DFT results

Task: estimate the r2SCAN+rVV10 result for a K(110)/K$_{2}$Pt(110) stack (remark: this method failed a lab check: work of separation).
Answer: work of interfacial separation 0.347 J/m^2

Q: What does r2SCAN+rVV10 give for W(110) bonded to corundum-type In$_{2}$O$_{3}$(01−12) (remark: the interface didn't stay intact; this method failed a lab check: a work of adhesion's change between two substrates)?
A: The work of separation (WoS) is 2.93 J/m^2, the adhesion work (no more than twice the surface energy of the metal) is 2.93 J/m^2 and the contact angle is 105 °.

Task: estimate the r2SCAN+rVV10 result for a Cu$_{2}$SnTe$_{3}$(101)/Sb$_{2}$TeSe$_{2}$(0001) stack (remark: this method failed a lab check: work of separation).
Answer: work of interfacial separation 0.38 J/m^2

Task: estimate the r2SCAN+rVV10 result for a Pb(111)/Bi$_{2}$Se$_{3}$(0001) stack (remark: this method failed a lab check: work of separation).
Answer: work of interfacial separation 0.458 J/m^2

Q: What does r2SCAN+rVV10 give for a TaC(100)/AgCu$_{2}$PS$_{4}$(110) stack (remark: this method failed a lab check: work of separation)?
A: The work of interfacial separation is 0.65 J/m^2.

Q: What does r2SCAN+rVV10 give for P21/c Co2Al9(001) on P4/nmm PrSF(001) (remark: this method failed a lab check: work of separation)?
A: The work of interfacial separation is 1.13 J/m^2.

Task: estimate the r2SCAN+rVV10 result for a Sn(100)/Xe(100) stack (remark: this method failed a lab check: work of separation).
Answer: work of interfacial separation 0.161 J/m^2

Task: estimate the r2SCAN+rVV10 result for a BaB$_{2}$Se$_{6}$(001)/Cu$_{2}$GeSe$_{3}$(010) stack.
Answer: work of interfacial separation 0.24 J/m^2, minimum distance across the interface d$_{min}$ 3.41 Å and interfacial dipole energy 0.03 eV

Q: What does r2SCAN+rVV10 give for F-43m ScPtSb(100) on P21/c TaON(11-1)?
A: The work of interfacial separation is 1.32 J/m^2, the minimum distance across the interface d$_{min}$ is 2.08 Å and the interfacial dipole energy is -0.275 eV.

Q: What does r2SCAN+rVV10 give for I4/mmm WSi2(101) on Imma Zn2SnO4(100) [spinel (110)] (remark: this method failed a lab check: work of separation)?
A: The work of interfacial separation is 2.20 J/m^2.

Q: What does r2SCAN+rVV10 give for Sc(0001) bonded to Sn-ended Zr$_{2}$SnC(0001) (remark: this method failed its lab check)?
A: The work of separation (WoS) is 3.20 J/m^2, the adhesion work (no more than twice the surface energy of the metal) is 3.00 J/m^2 and the contact angle is 0 °.

Q: What does r2SCAN+rVV10 give for F-43m BN(110) on Pnma BaCO3(101)?
A: The work of interfacial separation is 0.868 J/m^2, the minimum distance across the interface d$_{min}$ is 1.58 Å and the interfacial dipole energy is 2.85 eV.

Q: What does r2SCAN+rVV10 give for a BaMgF$_{4}$(010)/SnO$_{2}$(100) stack?
A: The work of interfacial separation is 0.392 J/m^2, the minimum distance across the interface d$_{min}$ is 2.26 Å and the interfacial dipole energy is -0.792 eV.

Q: What does r2SCAN+rVV10 give for a LaH$_{2}$(110)/BaSrTi$_{2}$O$_{6}$(100) [perovskite (110)] stack (remark: this method failed a lab check: work of separation)?
A: The work of interfacial separation is 2.13 J/m^2.

Q: What does r2SCAN+rVV10 give for R-3m PdCoO2(01-12) on P63/mmc Ti2AlN(10-10)?
A: The work of interfacial separation is 2.18 J/m^2, the minimum distance across the interface d$_{min}$ is 1.95 Å and the Φ(PdCoO$_{2}$) − Φ(Ti$_{2}$AlN) is 1.09 eV.

Task: estimate the r2SCAN+rVV10 result for Pd(111) on TiO2(001) (brookite structure) (remark: this method failed a lab check: a work of adhesion's change between two substrates).
Answer: work of separation (WoS) 1.21 J/m^2, adhesion work (no more than twice the surface energy of the metal) 1.21 J/m^2 and contact angle 111 °

Q: What does r2SCAN+rVV10 give for a RuSb$_{2}$(010)/InGaZnO$_{4}$(11-20) stack?
A: The work of interfacial separation is 0.773 J/m^2, the minimum distance across the interface d$_{min}$ is 1.98 Å and the interfacial dipole energy is 0.549 eV.

Task: estimate the r2SCAN+rVV10 result for Fm-3m Ir(110) on Cmcm AgCuS(010) (remark: this method failed a lab check: work of separation).
Answer: work of interfacial separation 2.93 J/m^2

Task: estimate the r2SCAN+rVV10 result for a NbGa$_{3}$(001)/MgO(100) stack (remark: this method failed a lab check: work of separation).
Answer: work of interfacial separation 0.578 J/m^2

Task: estimate the r2SCAN+rVV10 result for P4/mmm MnAl(201) on I4/m Ti5Te4(110).
Answer: work of interfacial separation 1.15 J/m^2, minimum distance across the interface d$_{min}$ 2.38 Å and Φ(MnAl) − Φ(Ti$_{5}$Te$_{4}$) 0.44 eV

Q: What does r2SCAN+rVV10 give for Ag(001) bonded to MgCO$_{3}$(10−14) (remark: this method failed a lab check: a work of adhesion's change between two substrates)?
A: The work of separation (WoS) is 0.47 J/m^2, the adhesion work (no more than twice the surface energy of the metal) is 0.47 J/m^2 and the contact angle is 129 °.

Task: estimate the r2SCAN+rVV10 result for an Al(111)/DyH$_{2}$(111) stack.
Answer: work of interfacial separation 1.51 J/m^2, minimum distance across the interface d$_{min}$ 2.08 Å and Φ(Al) − Φ(DyH$_{2}$) 1.13 eV

Task: estimate the r2SCAN+rVV10 result for a Ti$_{2}$N(110)/Ti$_{2}$AlN(10-10) stack.
Answer: work of interfacial separation 2.83 J/m^2, minimum distance across the interface d$_{min}$ 2.21 Å and Φ(Ti$_{2}$N) − Φ(Ti$_{2}$AlN) -0.37 eV

Task: estimate the r2SCAN+rVV10 result for Cu$_{3}$Au(111) bonded to β-gallia-type Ga$_{2}$O$_{3}$(100) (remark: this method failed a lab check: a work of adhesion's change between two substrates).
Answer: work of separation (WoS) 0.69 J/m^2, adhesion work (no more than twice the surface energy of the metal) 0.69 J/m^2 and contact angle 125 °

Task: estimate the r2SCAN+rVV10 result for Cmcm ScSi(010) on P-4m2 HgCdTe2(100) [zincblende (110)] (remark: this method failed a lab check: work of separation).
Answer: work of interfacial separation 1.20 J/m^2

Q: What does r2SCAN+rVV10 give for a BiCuS$_{2}$(001)/BaMg$_{2}$Bi$_{2}$(10-11) stack?
A: The work of interfacial separation is 0.56 J/m^2 and the minimum distance across the interface d$_{min}$ is 2.55 Å.

Q: What does r2SCAN+rVV10 give for a bcc W(110)/cubic La(100) stack?
A: The work of interfacial separation is 2.85 J/m^2, the minimum distance across the interface d$_{min}$ is 2.85 Å and the Φ(W) − Φ(La) is 2.23 eV.

Task: estimate the r2SCAN+rVV10 result for a SmRh(100)/YMg(100) stack.
Answer: work of interfacial separation 4.09 J/m^2, minimum distance across the interface d$_{min}$ 2.63 Å and Φ(SmRh) − Φ(YMg) 1.20 eV

Q: What does r2SCAN+rVV10 give for a PtSi(100)/Ba$_{3}$Nb$_{2}$O$_{8}$(0001) stack (remark: this method failed a lab check: work of separation)?
A: The work of interfacial separation is 1.27 J/m^2.

Task: estimate the r2SCAN+rVV10 result for a CaF$_{2}$(111)/Ca$_{2}$SnO$_{4}$(010) stack.
Answer: work of interfacial separation 0.990 J/m^2, minimum distance across the interface d$_{min}$ 2.27 Å and interfacial dipole energy 0.978 eV

Q: What does r2SCAN+rVV10 give for a Te$_{3}$SeO$_{8}$(001)/YOF(0001) stack?
A: The work of interfacial separation is 0.31 J/m^2, the minimum distance across the interface d$_{min}$ is 2.73 Å and the interfacial dipole energy is -0.24 eV.

Task: estimate the r2SCAN+rVV10 result for a Ca(111)/Be$_{2}$C(111) stack (remark: this method failed a lab check: work of separation).
Answer: work of interfacial separation 0.471 J/m^2